Simulation summary

Crystal	Symmetry	Theory	Formation energy relative to the convex hull [meV/atom]	Energy of cohesion [eV per atom]	DOS(EF) [per eV per atom]	Bare electronic specific heat coefficient γ [mJ/(mol K²)]	Density ρ [g/cm3]	Formation energy per atom including spin-orbit coupling [eV per atom]
Ta2NiGe	P21/m, no. 11	r²SCAN	64	6.46	0.69	6.52	13.41	-0.348